DFT results

cubic La<sub>3</sub>RuPb in Pm-3m, #221 by DFT-PBEsol -> electronic DOS in a window of about ±0.2 eV centered on the Fermi energy 0.604 states/eV per atom, VRH shear modulus G 27.02 GPa, polycrystalline Young's modulus (Hill) 70.00 GPa, stiffness matrix element C11 100.1 GPa, stiffness matrix element C12 35.49 GPa, stiffness matrix element C44 23.97 GPa
tetragonal Mg<sub>3</sub>Y<sub>4</sub>Ga in P4/mmm, #123 by LAK -> electronic DOS in a window of about ±0.2 eV centered on the Fermi energy 0.786 states/eV per atom
monoclinic ordered Hf<sub>0.5</sub>Ti<sub>0.5</sub>Te<sub>3</sub> in Pm, #6 by r²SCAN+rVV10 -> electronic DOS in a window of about ±0.2 eV centered on the Fermi energy 0.258 states/eV per atom, VRH shear modulus G 19.91 GPa, polycrystalline Young's modulus (Hill) 49.74 GPa, Poisson's ratio (Voigt–Reuss–Hill average) 0.249
orthorhombic ordered TaZr<sub>0.5</sub>Ti<sub>0.5</sub>N<sub>2</sub> in Cmmm, #65 by vdW-DF-C09 (remark: doubtful: the k-mesh, or the interpolation on it, may be too coarse) -> electronic DOS in a window of about ±0.2 eV centered on the Fermi energy 0.382 states/eV per atom
Ti<sub>2</sub>AlN MAX phase by rVV10 -> electronic DOS in a window of about ±0.2 eV centered on the Fermi energy 0.478 states/eV per atom
V6WNb in P4/mmm by OFR2 -> electronic DOS in a window of about ±0.2 eV centered on the Fermi energy 1.662 states/eV per atom
tetragonal Ag<sub>8</sub>Ge in I4/mmm, #139, same cell size and shape as Pd<sub>8</sub>Ge by DFT-HSE06 -> electronic DOS in a window of about ±0.2 eV centered on the Fermi energy 0.185 states/eV per atom
tetragonal TiPt<sub>8</sub>(100) surface in I4/mmm, #139, 12.4 Å slab by DFT-r2SCAN (remark: doubtful) -> electronic DOS in a window of about ±0.2 eV centered on the Fermi energy 1.046 states/eV per atom
1T-SiTe<sub>2</sub>, -2% axial strain in the [11-20] direction by BEEF-vdW -> electronic DOS in a window of about ±0.2 eV centered on the Fermi energy 0.456 states/eV per atom, mean Fermi speed 5.220 10⁵ m/s, E<sub>strain</sub> 1.612 meV per atom, σ (uniaxial, tension positive) -0.982 GPa
rhombohedral Co<sub>3</sub>CuAl<sub>3</sub> in R3m, #160 by DFT-PBEsol -> electronic DOS in a window of about ±0.2 eV centered on the Fermi energy 0.727 states/eV per atom, spin polarization near the Fermi level -40.52 %, largest single-site spin moment (m<sub>max</sub>) 1.745 μB
tetragonal LiCo<sub>2</sub>P<sub>2</sub> in I4/mmm, #139, same cell size and shape as MgCo<sub>2</sub>P<sub>2</sub> by DFT-HSE06 -> electronic DOS in a window of about ±0.2 eV centered on the Fermi energy 0.183 states/eV per atom
cubic CoCuAs in F-43m, #216 by HSEsol (remark: doubtful: a missing or small moment may come from starting with too little spin, or none) -> electronic DOS in a window of about ±0.2 eV centered on the Fermi energy 0.595 states/eV per atom, mean Fermi speed 6.765 10⁵ m/s
CSi2 in I-4m2 by SCAN -> electronic DOS in a window of about ±0.2 eV centered on the Fermi energy 0.110 states/eV per atom
cubic Si<sub>4</sub>C<sub>3</sub>Ge in P-43m, #215, (001) biaxial strain, ε = -3% by MS-PBEl (remark: doubtful: the k-mesh, or the interpolation on it, may be too coarse) -> electronic DOS in a window of about ±0.2 eV centered on the Fermi energy 0.138 states/eV per atom
orthorhombic GaAlNAs in P222<sub>1</sub>, #17, (010) biaxial strain, ε = +1% by DFT-r2SCAN (remark: doubtful: the average over energy may be far from the value at the Fermi level itself, and can even change the other way) -> electronic DOS in a window of about ±0.2 eV centered on the Fermi energy 0.139 states/eV per atom
1T-NbTe<sub>2</sub>, -1.6% axial strain in the [11-20] direction by DFT-r2SCAN -> electronic DOS in a window of about ±0.2 eV centered on the Fermi energy 0.615 states/eV per atom, mean Fermi speed 4.679 10⁵ m/s
ReSSe in P-3m1 by r²SCAN+rVV10 -> electronic DOS in a window of about ±0.2 eV centered on the Fermi energy 0.612 states/eV per atom
orthorhombic Ca<sub>3</sub>Pt<sub>2</sub>Au(100) surface in Cmmm, #65, 9.8 Å slab by DFT-PBEsol -> electronic DOS in a window of about ±0.2 eV centered on the Fermi energy 0.314 states/eV per atom
LaAu3B in Pm-3m by DFT-r2SCAN -> electronic DOS in a window of about ±0.2 eV centered on the Fermi energy 0.421 states/eV per atom
cubic CdSe in Fm-3m, #225, (110) biaxial strain, ε = -2.4% by MS2 -> electronic DOS in a window of about ±0.2 eV centered on the Fermi energy 0.205 states/eV per atom, mean Fermi speed 3.580 10⁵ m/s, E<sub>strain</sub> 10.22 meV per atom, mean biaxial stress (tension positive) -3.027 GPa
Ti4PbC2Se in P-6m2 by DFT-HSE06 -> electronic DOS in a window of about ±0.2 eV centered on the Fermi energy 0.387 states/eV per atom
kotulskite (PdTe) in P63/mmc, -2.4% biaxial strain in the (10-10) plane by DFT (LDA) -> electronic DOS in a window of about ±0.2 eV centered on the Fermi energy 0.496 states/eV per atom, mean Fermi speed 5.910 10⁵ m/s, E<sub>strain</sub> 10.20 meV per atom, mean biaxial stress (tension positive) -3.401 GPa
orthorhombic PtNO<sub>2</sub>F<sub>6</sub> in Cmmm, #65 by DFT (LDA) -> electronic DOS in a window of about ±0.2 eV centered on the Fermi energy 0.795 states/eV per atom, spin polarization near the Fermi level -41.42 %, largest single-site spin moment (m<sub>max</sub>) 0.344 μB
W2S in P4/nmm, on the lattice of Nb2S by r²SCAN+D3(BJ) -> electronic DOS in a window of about ±0.2 eV centered on the Fermi energy 0.780 states/eV per atom